Calculated properties

Q: What does r2SCAN with spin–orbit coupling give for NiIr3 in R-3m, No. 166?
A: The Ni orbital moment for magnetization along the c axis is 0.062 μ_B.

Q: What does HSE06 with spin–orbit coupling give for Hg2CdTe2Se in Cmc21?
A: The intrinsic S at room temperature is -362 uV/K, the intrinsic S at 600 K is -194 uV/K and the intrinsic S at 900 K is -144 uV/K.

Q: What does r2SCAN+rVV10 give for a bilayer with HfNI on top of SnSe2?
A: The E_b is 13.8 meV/Å², the interlayer distance is 3.69 Å and the dipole-induced potential step at the interface is -0.0629 eV.

Task: estimate the hybrid DFT (HSE06) result for MgIn14SnO24 in P-1.
Answer: theoretical smallest valence-to-conduction band separation at the same k-point 2.70 eV and theoretical E_g (with SOC) 2.67 eV

Q: What does PET-MAD-S 1.6 (machine-learned potential) give for NbPt in Amm2, No. 38?
A: The minimum optical phonon frequency ω_min at the Γ point (imaginary modes negative) is 81.47 cm⁻¹.

Task: estimate the r2SCAN+rVV10 with HSE06 band edges result for MoO3(100) contacted by TiAl(101) (remark: this method failed a lab check: a barrier's change between two metals on one substrate).
Answer: barrier height Φ_Bn 0.17 eV and barrier height Φ_Bp 3.03 eV

Task: estimate the DFT (PBEsol) result for ordered Hg0.2Zn0.8S0.6Se0.4 in Imm2, No. 44 (+2.4% (100) biaxial strain).
Answer: theoretical minimum vertical band gap 0.664 eV

Task: estimate the DFT (r2SCAN) result for Sc2ZrPt9 in P4/mmm, No. 123.
Answer: shear modulus μ 100 GPa, elastic modulus 262 GPa, Poisson's ratio 0.31, crystal density 16.8 g/cm3, bulk modulus (K) 226 GPa and elastic anisotropy index Aᵁ 0.31

Task: estimate the r2SCAN+U result for TiVO4 in I41md (remark: the magnetic order is undecided).
Answer: net spin moment 0.17 Bohr magnetons per atom

Q: What does DFT (r2SCAN) give for a neutral cobalt vacancy defect in LaCo2AsN in Cmcm, No. 63 (Co-rich limit)?
A: The formation energy without structural relaxation is 0.73 eV.

Task: estimate the r2SCAN+rVV10 result for MgCdSe2 in I-42d.
Answer: electric field gradient V_zz at Mg -0.117 ×10²¹ V/m², η of the EFG at Mg 0.00, abs(C_Q) for Mg 0.565 MHz, highest-frequency Mg NQR line 0.169 MHz, electric field gradient V_zz at Cd 0.54 ×10²¹ V/m² and η of the EFG at Cd 0.00

Q: What does hybrid DFT (HSE06) give for ordered LaPt2As1.5P0.5 in P-4m2, No. 115?
A: The theoretical E_g (with SOC) is 0.00 eV.

Q: What does HSE06 with spin–orbit coupling give for Ta2NiS5 in Cmcm, No. 63?
A: The intrinsic charge-carrier density (n_i, 300 K) is 8.3e+15 per cm³, the intrinsic charge-carrier density (n_i, 600 K) is 2e+18 per cm³ and the intrinsic charge-carrier density (n_i, 900 K) is 1.5e+19 per cm³.

Q: What does DFT (r2SCAN) give for the (110) L21 Rh2MnSi surface?
A: The surface energy γ is 1.70 J/m^2.

Q: What does r2SCAN+rVV10 give for K3Bi3MnSe8 in R-3m?
A: The mean atomic volume is 30.5 A^3/atom.

Q: What does r2SCAN shifted to the HSE06 gap give for La2GeO4Se in Pbcm, No. 57?
A: The refractive index along the a axis at 589 nm is 2.32, the b-axis refractive index at 589 nm is 2.26 and the refractive index along the c axis at 589 nm is 2.28.

Q: What does DFT (PBEsol) give for Nb5Te in C2/m, No. 12?
A: The DOS near E_F (about ±0.4 eV) is 0.800 states/eV per atom.

Task: estimate the HISS result for a neutral tellurium-on-selenium antisite in Rb3NbSe3Te in R3m, No. 160 (periodic cell with 32 atoms).
Answer: theoretical maximum gap around the Fermi energy 2.690 eV and theoretical HOMO-LUMO gap 2.690 eV

Task: estimate the DFT (r2SCAN) result for BaMgIn2Ga2 in P-3m1, No. 164.
Answer: Ga 4s PDOS per atom integrated over occupied states 1.3, occupied Ga 4s band center relative to the Fermi level -5.94 eV, Ga 4p PDOS per atom integrated over occupied states 2.5 and occupied Ga 4p band center relative to the Fermi level -2.70 eV

Q: What does r2SCAN+rVV10 give for La4SnAs2Te in P2/m, No. 10?
A: The Re ε_r at 633 nm wavelength is 7.4 and the dielectric loss factor ε″ at 633 nm wavelength is 7.8.

Task: estimate the SCAN+rVV10 result for K2Hf2O5 in C2/m, No. 12 (remark: doubtful).
Answer: orientationally averaged effective hole mass (harmonic average) 2.464 mₑ

Task: estimate the DFT (r2SCAN) result for Ba2Mn2As2O in C2/m.
Answer: formation energy from the elements -1.52 eV/atom

Q: What does r2SCAN+D3(BJ) give for chalcopyrite MgSiAs2 in I-42d, No. 122 (+1.5% (001) biaxial strain)?
A: The strain energy is 2.286 meV atom⁻¹ and the half-trace of the in-plane stress tensor (compression negative) is 1.054 GPa.

Q: What does DFT (r2SCAN) give for GaTa2V2Se8 in Imm2, No. 44?
A: The K/μ is 1.55, the P-wave velocity V_P is 4.06 km s⁻¹, the shear-wave speed c_s is 2.39 km s⁻¹, the average sound velocity is 2.65 km s⁻¹, the T_Debye is 282 K and the minimum lattice thermal conductivity is 0.63 W/m-K.

Q: What does r2SCAN+U and HSE06 give for Mg3Fe2O7 in Cmc2_1, No. 36?
A: The electronic part of the relative permittivity (ε_el) is 6.97, the ionic permittivity is 16.2, the index of refraction is 2.64, the double refraction is 0.286, the sub-bandgap reflectance is 0.203 and the electronic contribution to the polarizability is 18.6 Å³ per formula unit.

Task: estimate the r2SCAN with spin–orbit coupling result for electron transport in Zn3GaB6PO12 in R3m, No. 160.
Answer: highest power factor normalised by the relaxation time at 600 K with a Seebeck coefficient of magnitude no less than 100 microvolts per K 8.3 ×10¹⁰ W/(m K² s)

Task: estimate the r2SCAN+rVV10 shifted to the HSE06 gap result for RbPb2Br5 in I4/mcm.
Answer: optical absorption edge at 1 μm⁻¹ (direct transitions only) 4.12 eV, theoretical onset–gap separation (E_onset − E_gap) 0.30 eV, optical absorption edge at 10 μm⁻¹ (direct transitions only) 4.30 eV, α at 589 nm (direct transitions only) 0.00 per μm and ideal solar cell efficiency for a 0.5 μm thick absorber with direct absorption only 0.0 %

Task: estimate the hybrid DFT (HSE06) result for K2ErPuTe4 in P2/m, No. 10 (remark: 4f levels left out).
Answer: theoretical smallest valence-to-conduction band separation at the same k-point 1.93 eV

Task: estimate the r2SCAN+rVV10 result for glassy Hf0.57Al0.23Mg0.2O1.69 (remark: a learned potential made the glass; this method failed its lab check; its conductivities tend to be low).
Answer: κ_AF(300 K) 0.864 W/m-K and thermal diffusivity D at room temperature 0.338 mm²/s

Task: estimate the r2SCAN+U result for Sc2CrVO6 in R3, No. 146 (temp. 300 K).
Answer: κ_lat (a axis) 15 W/m-K, lattice contribution to the b-axis thermal conductivity 15 W/m-K and c-axis lattice thermal conductivity 13 W/m-K

Q: What does DFT (r2SCAN) give for BeMoO4 in P3_121, No. 152?
A: The net spin moment is 0.00 Bohr magnetons per atom.

Task: estimate the r2SCAN+rVV10 result for glassy La0.9Hf0.1Ox (remark: a learned potential made the glass).
Answer: mass per unit volume 6.528 g/cm3, Young's modulus E 80.720 GPa, mean coordination of the cations 6.342, mean bond distance 2.421 Å and E_form -3.678 eV/atom